DFT results

According to DFT (PBEsol), orthorhombic Mo2Ti2N3 (Cmmm, orthorhombic) has a cell volume V (14 atoms) of 145.9 Å³.